First-principles data

Al1 Cr1 S4 Zn1 [Imma] | r²SCAN | volume of the unit cell (Z = 4): 500.9 Å³